Calculated properties

| crystal | space group | method | result |
|---|---|---|---|
| GaAl2PAs2 | P3m1 | GFN1-xTB (tight binding) | volume of the unit cell (6 atoms) 132.5 Å³ |
| Mg2Hg4S3Se3 | P2/m | SevenNet-0 (machine-learned potential) | volume of the unit cell 272.5 Å³; number of formula units Z 1 |
| TiCo3Zn2 | Cmmm | r2SCAN meta-GGA | volume of the unit cell 291.8 Å³; number of formula units Z 4; volume per atom 12.16 Å³ |
| TaMo2CN2 | Cm | PET-OMat-S (machine-learned potential) | volume of the unit cell (Z = 2) 126.4 Å³; volume per atom 10.53 Å³ |
| IrPtBe2 | Fm-3m | r2SCAN meta-GGA | volume of the unit cell (Z = 4) 175.7 Å³; volume per atom 10.98 Å³ |
| NbP2Se7 | Cccm | r2SCAN+rVV10 | volume of the unit cell 2140 Å³; number of atoms in the cell 80 |
| 6H-perovskite Ba3MgSb2O9 | - | HSE06 hybrid DFT | volume of the unit cell (30 atoms) 428.7 Å³ |
| MgSnN2 | R-3m | r2SCAN meta-GGA | volume of the unit cell (hexagonal axes, Z = 3) 134.5 Å³; volume per atom 11.21 Å³ |